Calculated properties

BaAu4As2 (C2/m) | r2SCAN+rVV10 | energy above the convex hull: 130 meV per atom | cohesive energy: 3.72 eV/atom | electronic DOS g(EF): 0.25 per eV per atom | unrenormalized Sommerfeld coefficient γ0: 4.06 mJ/(mol K²) | ρ: 10.65 g/cm^3 | heat of formation with spin-orbit effects included: -0.347 eV/atom
TaB (Cmcm, #63) | a learned potential, harmonic, on a structure that the potential relaxed and DFT didn't | MLIP ratio of the top to the bottom of the first phonon gap (1 if gapless): 2.1 | zero-point vibrational energy (ZPVE) from a machine-learning interatomic potential: 69.5 meV per atom | vibrational entropy at 298 K by a learned potential: 37.2 J/(mol K)